Computed values

At the r²SCAN+rVV10 level, Mg(ClO3)2·2H2O in P21/c shows a nearest-neighbour H–O distance of 0.97 Å, a nearest-neighbour Cl–O distance of 1.49 Å and a nearest-neighbour Mg–O distance of 2.04 Å.